DFT results

intermetallic HgGa₂Al₂ [R3̄m]; G0W0 from r2SCAN; G0W0 electron lifetime at 2 eV 14.4 fs; inelastic mean free path of electrons at 2 eV from one-shot GW 18.2 nm; inelastic mean free path of electrons at 5 eV from one-shot GW 3.7 nm; hot-hole lifetime at 2 eV (G0W0) 11.5 fs; inelastic mean free path (IMFP) of 2 eV holes from G₀W₀ 13.8 nm
intermetallic Cu₃Be [P4/mmm]; G0W0 from r2SCAN; G0W0 electron lifetime at 2 eV 13.6 fs; inelastic mean free path of electrons at 2 eV from one-shot GW 16.2 nm; inelastic mean free path of electrons at 5 eV from one-shot GW 3.2 nm; hot-hole lifetime at 2 eV (G0W0) 17.8 fs; inelastic mean free path (IMFP) of 2 eV holes from G₀W₀ 2.9 nm
Pt2ZnGa2 [P-3m1]; G0W0 from r2SCAN; G0W0 electron lifetime at 2 eV 16.8 fs; inelastic mean free path of electrons at 2 eV from one-shot GW 14.0 nm; inelastic mean free path of electrons at 5 eV from one-shot GW 3.2 nm; hot-hole lifetime at 2 eV (G0W0) 11.1 fs; inelastic mean free path (IMFP) of 2 eV holes from G₀W₀ 3.9 nm
BiScSe2 [R-3m]; G0W0 from r2SCAN; G0W0 electron lifetime at 2 eV 17.2 fs; inelastic mean free path of electrons at 2 eV from one-shot GW 6.7 nm; inelastic mean free path of electrons at 5 eV from one-shot GW 1.7 nm; hot-hole lifetime at 2 eV (G0W0) 17.2 fs; inelastic mean free path (IMFP) of 2 eV holes from G₀W₀ 5.8 nm
Ti4GaC3 [P63/mmc]; G0W0 from r2SCAN; G0W0 electron lifetime at 2 eV 9.2 fs; inelastic mean free path of electrons at 2 eV from one-shot GW 2.5 nm; inelastic mean free path of electrons at 5 eV from one-shot GW 0.5 nm; hot-hole lifetime at 2 eV (G0W0) 12.5 fs; inelastic mean free path (IMFP) of 2 eV holes from G₀W₀ 4.3 nm
Mo3Pd [Pm-3n]; G0W0 from r2SCAN; G0W0 electron lifetime at 2 eV 7.3 fs; inelastic mean free path of electrons at 2 eV from one-shot GW 2.72 nm; inelastic mean free path of electrons at 5 eV from one-shot GW 1.0 nm; hot-hole lifetime at 2 eV (G0W0) 5.6 fs; inelastic mean free path (IMFP) of 2 eV holes from G₀W₀ 1.9 nm
TaMoN₂ (tantalum molybdenum nitride) [P6̄m2]; G0W0 from r2SCAN; G0W0 electron lifetime at 2 eV 3.3 fs; inelastic mean free path of electrons at 2 eV from one-shot GW 0.9 nm; inelastic mean free path of electrons at 5 eV from one-shot GW 0.8 nm; hot-hole lifetime at 2 eV (G0W0) 11.4 fs; inelastic mean free path (IMFP) of 2 eV holes from G₀W₀ 4.0 nm
intermetallic Y₄Sc₃Mg [P6̄m2], start: r²SCAN; G0W0 from r2SCAN; G0W0 electron lifetime at 2 eV 2.7 fs; inelastic mean free path of electrons at 2 eV from one-shot GW 0.4 nm; hot-hole lifetime at 2 eV (G0W0) 1.5 fs; inelastic mean free path (IMFP) of 2 eV holes from G₀W₀ 0.6 nm; inelastic mean free path of electrons at 5 eV from one-shot GW 0.2 nm
intermetallic Ag₂ZnGa [Pmm2]; G0W0 from r2SCAN; G0W0 electron lifetime at 2 eV 15.8 fs; inelastic mean free path of electrons at 2 eV from one-shot GW 17.5 nm; inelastic mean free path of electrons at 5 eV from one-shot GW 4.2 nm; hot-hole lifetime at 2 eV (G0W0) 13.0 fs; inelastic mean free path (IMFP) of 2 eV holes from G₀W₀ 13.0 nm
α-Ta5Si3 [I4/mcm], start: r²SCAN; G0W0 from r2SCAN; G0W0 electron lifetime at 2 eV 10.1 fs; inelastic mean free path of electrons at 2 eV from one-shot GW 2.9 nm; hot-hole lifetime at 2 eV (G0W0) 15.1 fs; inelastic mean free path (IMFP) of 2 eV holes from G₀W₀ 2.8 nm; inelastic mean free path of electrons at 5 eV from one-shot GW 0.7 nm
Sc₃Se (scandium selenide) [Cmcm]; G0W0 from r2SCAN; G0W0 electron lifetime at 2 eV 3.27 fs; inelastic mean free path of electrons at 2 eV from one-shot GW 0.6 nm; inelastic mean free path of electrons at 5 eV from one-shot GW 0.2 nm; hot-hole lifetime at 2 eV (G0W0) 1.7 fs; inelastic mean free path (IMFP) of 2 eV holes from G₀W₀ 0.4 nm